{"formula": "Ag4Au7Al", "sg": "P-3m1", "xc": "r2SCAN meta-GGA", "mean Bader atomic volume of silver [Å3]": 16.3, "mean Bader atomic volume of gold [Å3]": 19.3, "mean Bader atomic volume of aluminum [Å3]": 7.0}
{"formula": "SrSn₄Se₆", "sg": "#1", "xc": "r2SCAN+rVV10", "mean Bader atomic volume of strontium [Å3]": 19.8, "mean Bader atomic volume of tin [Å3]": 25.3, "mean Bader atomic volume of selenium [Å3]": 34.0}